{"compound": "CaGeSe₂O₈", "space_group": "R3̄m, rhombohedral", "system": "at the lattice parameters of CaGeS₂O₈", "method": "PBEsol", "theoretical min. direct gap [eV]": 2.482}
{"compound": "NdTmS₃", "space_group": "P2₁/m, monoclinic", "method": "r2SCAN", "formation enthalpy [eV per atom]": -2.41}